Calculated properties

* Ca2AuN (R-3m): r2SCAN effective mass of electrons in the (001) plane 0.14 m_0, c-axis electron effective mass 0.57 m_0